[r²SCAN] intermetallic ZnAl5 in P4/mmm: hyperbolic window width = 0.00 eV, ⟨ε_2^inter⟩ (800–2500 nm) = 51
[r²SCAN] intermetallic MgZrIrPt in I-4m2: hyperbolic window width = 0.00 eV, ⟨ε_2^inter⟩ (800–2500 nm) = 32